According to r²SCAN with HSE06 band edges, a silver vacancy in calcium silver oxide (CaAg<sub>2</sub>O<sub>4</sub>) (I4<sub>1</sub>/a) (in equilibrium with the host's decomposition products) has a formation energy with Fermi level in mid gap of 3.06 eV. According to r²SCAN+rVV10 with HSE06 band edges, a cadmium vacancy in ordered Cd<sub>0.8</sub>Zn<sub>0.2</sub>Te (R3m) (at (0, 0, 0.4) on Wyckoff site 3a, growth optimized to form this defect) (remark: further charges may be stable) has a formation energy with Fermi level in mid gap of 0.91 eV. According to r²SCAN with HSE06 band edges, substitutional sulfur on the phosphorus site in cadmium phosphide (CdP<sub>4</sub>) (P2<sub>1</sub>/c) (4e site at (0.26, 0.21, 0.75), most favorable growth conditions for the defect) (remark: further charges may be stable) has a formation energy with Fermi level in mid gap of 1.28 eV. At the r²SCAN with HSE06 band edges level, Y on Au's site in Y3Au3Sb4 (I-43d) (in the growth that favours it most) shows a formation energy with Fermi level in mid gap of 4.85 eV.